DFT results

r2SCAN with HSE06 band edges gives S$_{i}$ in sodium lutetium sulfide NaLuS$_2$ [No. 166] a ZPL of the conduction-band-to-defect transition (initial charge state +1) of 2.78 eV, a lattice reorganization energy λ (e⁻ capture, initial q = +1) of 0.53 eV, a mean phonon energy ħω for electron capture at q = +1 of 29 meV, a lower limit on the Huang–Rhys factor for electron capture by a center of charge +1 of 18.4, a configuration-coordinate crossing-point barrier for electron capture by the +1 charge state of 2.42 eV and a luminescence band maximum for radiative capture of an electron by the defect with charge +1 of 2.25 eV. r2SCAN meta-GGA predicts that the (20-1) surface of Rh3Te4 [C2/m] has a workfunction of 4.71 eV. r2SCAN meta-GGA predicts that the actinium manganese neptunium oxide Ac$_2$MnNpO$_8$ [No. 2] has a volume per atom of 15.3 Å3/atom. r2SCAN meta-GGA predicts that Y$_2$MgRu intermetallic [No. 62] has a real part of the dielectric function at 633 nm of -2.0 and an optical dielectric constant (imaginary part, 633 nm) of 21. r2SCAN meta-GGA gives ordered Mg$_{0.5}$Zn$_{0.5}$Au$_3$ [No. 123] a computed band gap including spin-orbit coupling of 0.00 eV. HSE06 hybrid DFT predicts that the osmium tungsten telluride OsW$_2$Te$_4$ [No. 1] has a computed min. direct gap of 1.05 eV. r2SCAN+rVV10 predicts that C$_{20}$H$_{18}$CoN$_6$O$_{10}$ [No. 2] has a n(Co 3d) per atom summed over filled states of 7.2, a barycentre of the filled part of the Co 3d band referenced to the valence band edge E$_v$ of -1.85 eV, a n(C 2p) per atom summed over filled states of 2.4, a barycentre of the filled part of the C 2p band referenced to the valence band edge E$_v$ of -6.05 eV, a n(O 2p) per atom summed over filled states of 4.7 and a barycentre of the filled part of the O 2p band referenced to the valence band edge E$_v$ of -5.10 eV. r2SCAN meta-GGA gives the lithium lanthanum neptunium fluoride Li$_2$LaNpF$_8$ [No. 82] a formation energy from the elements of -3.92 eV per atom. r2SCAN meta-GGA gives La$_2$Rh$_2$Al intermetallic [No. 71] an electric field gradient (EFG) V$_{zz}$ at aluminum nuclei of 3.06 ×10²¹ V/m², an Al quadrupolar asymmetry parameter η$_Q$ of 0.50, a size of the Al NMR quadrupolar coupling C$_Q$ of 10.8 MHz and a frequency of the uppermost Al NQR line of 3.11 MHz. r2SCAN meta-GGA predicts that ordered Ta$_{0.5}$Nb$_{0.5}$AsO$_5$ [No. 38] has a formation energy from the elements of -2.02 eV per atom. r2SCAN meta-GGA gives PbBiIO$_6$ [No. 149] a density of states effective mass for electrons of 0.93 m0, an effective density of states in the conduction band at 300 K of 2.3e+19 cm⁻³, an energy separation between the two lowest conduction bands of 1.78 eV, an effective hole mass of 3.8 m0, a hole DOS effective mass of 3.5 m0 and an effective density of states in the valence band at 300 K of 1.7e+20 cm⁻³. DFT-LDA predicts that ordered TiW$_{0.5}$Mo$_{0.5}$SSe$_3$ [No. 25] has an average DOS within approximately ±0.4 eV of the Fermi level of 0.586 states/eV per atom. r2SCAN+rVV10 with HSE06 band edges gives Mg$_{i}$ in SrMg$_2$Bi$_2$ intermetallic [No. 164] (remark: further charges may be stable) a number of unpaired electrons per defect of charge +2 of 0.00, a number of unpaired electrons per defect of charge +1 of 1 and a number of unpaired electrons per defect of charge 0 of 0.00. r2SCAN meta-GGA predicts that Ba3CaP2N6 [P-3m1] has an ab-plane effective electron mass of 0.78 m0 and an effective electron mass in the c direction of 0.25 m0. r2SCAN+rVV10 gives the lanthanum yttrium magnesium telluride La$_2$YMgTe$_5$ [No. 36] a lanthanum 5d density of states at the Fermi energy per eV per lanthanum atom of 0.64, a lanthanum 4f density of states at the Fermi energy per eV per lanthanum atom of 0.28, an yttrium 4d density of states at the Fermi energy per eV per yttrium atom of 0.59, a tellurium 5s density of states at the Fermi energy per eV per tellurium atom of 0.006 and a tellurium 5p density of states at the Fermi energy per eV per tellurium atom of 0.040. r2SCAN+rVV10 predicts that C$_{11}$H$_{13}$NO$_3$ [No. 2] has a distance to the convex hull of 130 meV/atom, a cohesive energy of 4.90 eV per atom and a mass per unit volume of 1.43 g/cm^3. r2SCAN meta-GGA gives CaZn3Al2 [Cmcm] a volume per atom of 18.5 Å3/atom. r2SCAN+rVV10 predicts that the barium hafnium sulfide Ba$_2$Hf$_3$S$_8$ [No. 12] has a computed min. direct gap of 2.11 eV and a computed band gap including spin-orbit coupling of 2.02 eV. r2SCAN+rVV10 gives WMo3Te4Se4 [P3m1] a bulk/shear modulus ratio of 1.36, a longitudinal sound velocity v$_L$ of 3.39 km s⁻¹, a sound velocity v$_T$ (shear mode) of 2.06 km s⁻¹, a Debye velocity of 2.28 km s⁻¹, a T$_D$ of 239 K and a κ$_{min}$ of 0.52 W m⁻¹ K⁻¹. In the lab, Sr2MgWO6 (phase not stated) shows an optical gap of 3.6 eV (absorption onset, approximate). G0W0 with spin-orbit coupling gives the strontium magnesium tungsten oxide Sr$_2$MgWO$_6$ [No. 14] a computed band-gap energy of 5.08 eV. HSE06 hybrid DFT predicts that the lithium beryllium tantalum oxide LiBeTaO$_4$ [No. 62] has a computed min. direct gap of 4.77 eV, a computed band gap including spin-orbit coupling of 4.74 eV, a mass per unit volume of 6.43 g/cm^3 and a decomposition energy (negative if stable) of 53 meV/atom. r2SCAN meta-GGA predicts that the lanthanum platinum antimonide LaPt$_3$Sb [No. 107] has a DOS at the Fermi level of 0.52 per eV per atom. r2SCAN meta-GGA predicts that the (110) surface of FeSi64 [P-43m] (ending in 16 Si over 16 Si and FeSi16, from the bulk band edges) has a surface IP of 5.03 eV. r2SCAN+U gives hexagonal FeInO$_3$ (at a temperature of 300 K) a median mean free path Λ of thermal energy carriers of 75 nm, a thermal-conductivity-weighted median phonon group velocity of 3.4 km s⁻¹ and a median τ of heat-carrying phonons of 17 ps. r2SCAN meta-GGA predicts that MgZr$_4$Rh$_5$ intermetallic [No. 123] has a spectral extent of optical hyperbolicity of 0.00 eV and an average imaginary part of the interband relative permittivity (800–2500 nm) of 33. PET-MAD-S 1.6 (machine-learned potential) gives MgAl2Se2Te2 [C2] a compression modulus of 34 GPa. HSE06 hybrid DFT predicts that Pb4CdTe2Se3 [Cm] has an orientationally averaged effective hole mass (harmonic average) of 0.332 m0. r2SCAN+U+rVV10 shifted to the HSE06 gap gives the sodium indium chromium bromide Na$_3$In$_3$CrBr$_8$ [No. 12] a photon energy at which the direct absorption coefficient reaches 1 μm⁻¹ of 2.81 eV, a computed absorption onset energy minus bandgap of 0.15 eV, a photon energy at which the direct absorption coefficient reaches 10 μm⁻¹ of 4.71 eV, an α$_{dir}$(589 nm) of 0.00 per μm and an ideal PCE at 0.5 μm absorber thickness (direct transitions only) of 3.0 %. PET-MAD-S 1.6 (machine-learned potential) predicts that omega-phase Ti (ε_[0001] = -0.75%, uniaxial) has an elastic strain energy of 0.572 meV/atom and a uniaxial stress (tension positive) of -1.491 GPa. r2SCAN+U predicts that NaMn$_2$AsO$_6$ [No. 146] has an electric field gradient (EFG) V$_{zz}$ at sodium nuclei of 0.31 ×10²¹ V/m², a Na quadrupolar asymmetry parameter η$_Q$ of 0.00, a size of the Na NMR quadrupolar coupling C$_Q$ of 0.782 MHz, a frequency of the uppermost Na NQR line of 0.391 MHz, an electric field gradient (EFG) V$_{zz}$ at arsenic nuclei of 0.47 ×10²¹ V/m² and an As quadrupolar asymmetry parameter η$_Q$ of 0.00. r2SCAN+U predicts that the rubidium cerium bromide RbCe$_2$Br$_6$ [No. 15] has an electric field gradient (EFG) V$_{zz}$ at rubidium nuclei of 1.36 ×10²¹ V/m², a Rb quadrupolar asymmetry parameter η$_Q$ of 0.92, a size of the Rb NMR quadrupolar coupling C$_Q$ of 4.39 MHz and a frequency of the uppermost Rb NQR line of 2.49 MHz. r2SCAN meta-GGA gives ScMgGa$_4$ intermetallic [No. 71] a bare intraband plasma frequency ħω_p of 5.08 eV, a minimum Drude plasma frequency over polarization directions of 3.93 eV, an energy of the lowest plasmon mode of 14.19 eV, a plasmonic figure of merit −ε′/ε″ at 633 nm of 0.12, a solar absorptivity of the opaque material of 34 % and a daylight transmission at 10 nm thickness of 13 %.